DFT results

## hcp terbium
revPBE+D3 results
unit cell volume (2 atoms): 61.76 Å³
volume per atom: 30.88 Å³

## cesium thallium copper chloride (CsTl2CuCl5) [I4/mcm, No. 140]
r²SCAN+rVV10 results
volume of the conventional unit cell (Z = 4): 1020 Å³

## P2S9 [P1, No. 1]
r²SCAN+D4 results
cell volume (11 atoms): 279.2 Å³
volume per atom: 25.38 Å³

## Ge3TeSe2 [Cmc2_1, No. 36]
r²SCAN+rVV10 results
cell volume V: 1223 Å³
number of formula units Z: 8
volume per atom: 25.47 Å³

## sodium iron cobalt arsenide (NaFeCoAs2) [P4/nmm, No. 129]
DFT-r2SCAN results
unit cell volume (10 atoms): 206.8 Å³

## perovskite gadolinium scandate
DFT-r2SCAN results
unit cell volume (Z = 4): 250.2 Å³

## zirconium tantalum carbide (ZrTaC2) [P-3m1, No. 164]
MS1 results
unit-cell volume: 143.6 Å³
number of formula units Z: 3

## GeSi7 [Pm, No. 6]
PET-MAD-S 1.6 (machine-learned potential) results
volume of the unit cell: 163.8 Å³
number of formula units Z: 1

## calcium rhodium chloride (CaRhCl6) [R-3, No. 148]
SevenNet-l3i5 (machine-learned potential) results
unit cell volume (hexagonal axes, 24 atoms): 605.3 Å³
volume per atom: 25.22 Å³

## barium strontium oxide (Ba2SrO3) [P-3m1, No. 164]
r²SCAN+rVV10 results
volume of the conventional unit cell: 117.6 Å³
number of formula units Z: 1
volume per atom: 19.60 Å³

## indium(I) bromide (InBr) [Fm-3m, No. 225]
DFT-HSE06 results
volume of the conventional unit cell (Z = 4): 300.6 Å³
volume per atom: 37.57 Å³

## rocksalt lead selenide
GFN1-xTB (tight binding) results
unit cell volume (8 atoms): 207.8 Å³

## barium beryllium phosphide (BaBe2P2) [P-3m1, No. 164]
DFT-PBEsol results
unit-cell volume: 91.31 Å³
number of atoms in the cell: 5

## IrNiGe4 [P4/mmm]
DFT-HSE06 results
volume of the conventional unit cell (6 atoms): 96.55 Å³

## intermetallic RuPdAl2 [P4/mmm, No. 123]
DFT-PBEsol results
unit-cell volume: 53.79 Å³
number of formula units Z: 1

## intermetallic Pd7Cu2 [C2/m, No. 12]
EAM (force field) results
cell volume: 255.5 Å³
number of formula units Z: 2

## lithium palladium hydride (LiPdH) [P4/mmm, No. 123]
DFT-PBEsol results
conventional cell volume (Z = 1): 29.22 Å³

## IrSF [R3m]
r²SCAN+rVV10 results
unit cell volume (hexagonal axes, Z = 3): 141.7 Å³
volume per atom: 15.74 Å³

## Sc4InAlN6 [C2/m]
PET-OMat-S (machine-learned potential) results
conventional cell volume: 270.9 Å³
number of formula units Z: 2

## MnP-type NiSi [Pnma]
DFT-r2SCAN results
unit cell volume: 95.19 Å³
number of formula units Z: 4

## YCN2F [Cmcm]
DFT-PBEsol results
unit cell volume (20 atoms): 230.6 Å³

## HfSnS4 [C2/m]
rev-vdW-DF2 results
volume of the unit cell: 273.4 Å³
number of atoms in the cell: 12

## iron iridium rhodium germanide (FeIrRhGe) [F-43m, No. 216]
DFT-HSE06 results
conventional cell volume (Z = 4): 218.3 Å³

## zinc manganese oxide (Zn6MnO8) [Fm-3m, No. 225]
DFT-PBEsol results
unit cell volume (60 atoms): 608.9 Å³

## ordered ScZr3As0.5P1.5 [Amm2, No. 38]
PET-OMAD-S (machine-learned potential) results
volume of the conventional unit cell: 440.0 Å³
number of atoms in the cell: 24
volume per atom: 18.33 Å³

## Cu2SiP2 [I-42d, No. 122]
HSEsol results
volume of the conventional unit cell: 309.2 Å³
number of atoms in the cell: 20

## potassium silver indium selenide (K2AgIn3Se6) [C2/c, No. 15]
vdW-DF-cx results
cell volume V: 2885 Å³
number of formula units Z: 8
volume per atom: 30.05 Å³

## barium zirconium tin oxide (Ba2ZrSnO6) [Fm-3m, No. 225]
DFT-r2SCAN results
cell volume V (Z = 4): 578.4 Å³

## Sn2GeTe3 [P-3m1]
DFT-PBEsol results
volume of the unit cell (Z = 1): 175.5 Å³

## promethium magnesium copper germanide (PmMg2Cu4Ge4) [I4/mmm, No. 139]
DFT-r2SCAN results
conventional cell volume: 369.8 Å³
number of atoms in the cell: 22
volume per atom: 16.81 Å³

## ordered MoAs0.4P0.6 [P-6m2, No. 187]
DFT-HSE06 results
volume of the unit cell: 147.2 Å³
number of atoms in the cell: 10

## PaCrAsO6 [P-31c, No. 163]
r²SCAN+U results
unit cell volume: 208.1 Å³
number of formula units Z: 2